1. monoclinic Mg3Zn3S2Se4 (Cm): DFT-PBEsol volume of the unit cell (Z = 2) 553.4 Å³
2. Ru2AlNi (Pmm2): DFT (r2SCAN) conventional cell volume (4 atoms) 51.66 Å³